Computed values

Hf3HgB4 (R-3m) by r2SCAN meta-GGA => cell volume V (hexagonal axes, Z = 3) 305.3 Å³
HfMoPt8 (P-1) by PET-MAD-S 1.6 (machine-learned potential) => volume of the conventional unit cell (10 atoms) 156.9 Å³
TaSi (Pnma) by TPSS => volume of the unit cell 121.2 Å³, number of atoms in the cell 8
Rb4PtPdF12 (R-3m) by PET-MAD-S 1.6+D3(BJ) (machine-learned potential) => unit-cell volume (hexagonal axes) 908.2 Å³, number of atoms in the cell 54
pyrite-type nickel diarsenide by r2SCAN meta-GGA => volume of the conventional unit cell 190.1 Å³, number of formula units Z 4, volume per atom 15.84 Å³
dichromium nitride (P42/mnm) by DFT (PBEsol) => unit cell volume (6 atoms) 57.06 Å³
MnMoCl6 (P1) by r²SCAN+U => cell volume (8 atoms) 211.4 Å³
Ni2Ag4Cu3Sn3 (P3m1) by PET-OMat-S (machine-learned potential) => conventional cell volume 196.7 Å³, number of formula units Z 1